1. CoRhPt2 intermetallic in P4mm: r2SCAN meta-GGA cobalt electric field gradient (V_zz) 3.05 ×10²¹ V/m², EFG asymmetry (Co) 0.00, unsigned quadrupole coupling constant (QCC) of Co 30.9 MHz, Co NQR frequency ν_NQR (highest line) 6.63 MHz, EFG asymmetry (Rh) 0.00
2. CuCrP2Se6(001) slab in C2, top layer 3 Se, then P, from the bulk band edges: r2SCAN+rVV10 E_vac − E_CBM 4.48 eV
3. zirconium molybdenum germanide (ZrMo5Ge2) in P-4m2: HSE06 hybrid DFT volume per atom 15.5 Å3/atom
4. calcium tungsten oxide (Ca3WO6) in R-3, at 600 K: r2SCAN meta-GGA phononic part of the thermal conductivity for heat flow along the crystallographic a axis 3.5 W m⁻¹ K⁻¹, LTC along the b-axis 3.5 W m⁻¹ K⁻¹, lattice part of the thermal conductivity along c 3.2 W m⁻¹ K⁻¹
5. ScCoNiSn intermetallic in F-43m: r2SCAN meta-GGA (remark: metallic, and in good metals electrons carry most of the heat) K/G 1.72, speed of sound (longitudinal) 5.55 km s⁻¹, transverse sound velocity 3.17 km s⁻¹, average sound velocity 3.53 km s⁻¹, θ_Debye 424 K, glass limit of κ_lat 1.1 W m⁻¹ K⁻¹
6. C12H4Cl4S4 in P2_1/c: r2SCAN+rVV10 CBM effective mass 24.00 m₀
7. AgRuBrCl6 in P1: HSE06 hybrid DFT theoretical E_g 1.24 eV
8. calcium iridium manganese silicide (CaIrMnSi2) in I-4m2: HSE06 hybrid DFT lowest Γ-point phonon frequency excluding acoustic modes (imaginary reported as negative) 160.3 1/cm
9. Sr2CaPdPt8 intermetallic in R-3m: r2SCAN meta-GGA interband contribution to ε_2 at 3 eV 10, interband contribution to ε_2 at 5 eV 5.4
10. indium tungsten oxide (InWO4) in C2/m: r2SCAN meta-GGA volume per atom 11.9 Å3/atom
11. GdAl0.625Ga0.375O3 in Pnma, statistically disordered mixed crystal: r2SCAN meta-GGA alloy mixing energy E_mix 6.3 meV atom⁻¹, enthalpic interaction parameter 0.134 eV per shared site, total spin moment per atom 0.00 μ_B/atom, D_calc 7.71 g/cm^3, relative volume deviation from Vegard's law 0.2 %
12. Hg2SeS(101) slab in I-42d, top layer a half layer of Hg, then Se: r2SCAN+rVV10 outward relaxation of surface Hg atoms relative to the slab center -1.10 angstrom
13. CaSiAs2 in I-42d: r2SCAN meta-GGA highest LO frequency of the IR-active modes 438 1/cm
14. WFe3 intermetallic in Fm-3m: r2SCAN meta-GGA W local moment -0.45 μB
15. vertical WSSe/Mo0.25W0.75S2 heterostructure of monolayers: r2SCAN+rVV10 with HSE06 band edges conduction band lineup (top layer measured from the bottom layer) 0.558 eV
16. Ag6Ga2Sn intermetallic in C2/c: r2SCAN meta-GGA average Ag Bader charge -0.11 e, average Ga Bader charge 0.26 e, average Sn Bader charge 0.14 e